* orthorhombic NaTa3O8 (#72): r²SCAN conventional cell volume 529.9 Å³, number of atoms in the cell 48
* Cs5GeP3 (Pnma): r2SCAN+rVV10 unit-cell volume 1308 Å³, number of formula units Z 4
* rhombohedral CaTiAs2 (#160): r²SCAN cell volume (hexagonal axes) 257.3 Å³, number of formula units Z 3, volume per atom 21.44 Å³
* orthorhombic Sr2HfS4 (#55): r²SCAN cell volume (14 atoms) 349.8 Å³
* orthorhombic SrAg3F6 (#65): r²SCAN unit cell volume 337.0 Å³, number of formula units Z 2
* KHgP (P63/mmc): r2SCAN+rVV10 conventional cell volume 161.6 Å³, number of formula units Z 2
* orthorhombic Ca6Ag2Hg (#71): r²SCAN cell volume V 1124 Å³, number of formula units Z 4, volume per atom 31.22 Å³
* Fe2V4O13 (P21/c): r2SCAN+U volume of the conventional unit cell 1123 Å³, number of formula units Z 4
* orthorhombic InVO4 (#63): r²SCAN volume of the conventional unit cell 325.4 Å³, number of formula units Z 4
* garnet-type Co3Al2Si3O12: r2SCAN+rVV10 unit-cell volume (160 atoms) 1485 Å³
* AuCd (P-6m2): r²SCAN unit cell volume (Z = 1) 38.24 Å³
* tetragonal CdAg5 (#123): PET-OMAD-S (machine-learned potential) volume of the unit cell (Z = 1) 102.7 Å³, volume per atom 17.12 Å³
* Ga2AlBAs4 (P3m1): Hartree-Fock unit cell volume (Z = 1) 171.2 Å³, volume per atom 21.40 Å³
* B2 ScAg (#221): GGA-PBEsol cell volume (Z = 1) 38.73 Å³
* monoclinic AlNbO4 (#15): MACE-MPA-0 (machine-learned potential) cell volume (24 atoms) 236.7 Å³
* 6H-ZnS (P63mc): Stillinger-Weber (force field) unit cell volume 236.9 Å³, number of formula units Z 6
* rhombohedral PbSnO3 (#148): GGA-PBEsol unit-cell volume (hexagonal axes, 30 atoms) 499.7 Å³, volume per atom 16.66 Å³
* hexagonal Ba3GaN3 (#176): r²SCAN volume of the unit cell 320.9 Å³, number of formula units Z 2, volume per atom 22.92 Å³
* hexagonal BaGaC3 (#191): r²SCAN conventional cell volume 167.6 Å³, number of atoms in the cell 10
* rhombohedral RuNiSi4 (#166): r²SCAN cell volume (hexagonal axes, Z = 3) 250.1 Å³, volume per atom 13.90 Å³
* tetragonal Pt2AgAu5 (#139): TM conventional cell volume (16 atoms) 263.9 Å³, volume per atom 16.49 Å³
* tetragonal MgRhCu2 (#139): HISS+SOC unit cell volume (Z = 2) 108.8 Å³, volume per atom 13.60 Å³
* LN-type ZnTiO3: HISS volume of the conventional unit cell (hexagonal axes, 30 atoms) 301.9 Å³, volume per atom 10.06 Å³
* tetragonal Y3Ru2In (#123): HSEsol unit cell volume (Z = 1) 127.0 Å³
* trigonal Pt3Zn2Sb (#164): r²SCAN volume of the unit cell 98.17 Å³, number of formula units Z 1
* triclinic Li2NbS3 (#2): r²SCAN unit cell volume 202.3 Å³, number of formula units Z 2
* hexagonal MoSiC2 (#186): PET-OMat-S (machine-learned potential) volume of the conventional unit cell (Z = 2) 93.23 Å³
* V3C2 (R-3c): HSE volume of the unit cell (hexagonal axes) 297.6 Å³, number of atoms in the cell 30
* HfRuPdSi2 (I-4m2): PET-OMat-S (machine-learned potential) cell volume 155.7 Å³, number of formula units Z 2
* tetragonal Sr5Bi2OSe (#123): r2SCAN+rVV10 volume of the unit cell (Z = 1) 286.3 Å³, volume per atom 31.81 Å³
* orthorhombic MgSnGeO5 (#38): rigid-ion Morse (force field) volume of the unit cell 378.0 Å³, number of formula units Z 4
* C15 HfW2: PW91 volume of the unit cell 443.5 Å³, number of formula units Z 8